First-principles data

formula & space group & theory & enthalpy of formation [eV per atom] \\
\hline
palladium dioxide & P-3m1, No. 164 & rev-vdW-DF2 & -0.48 \\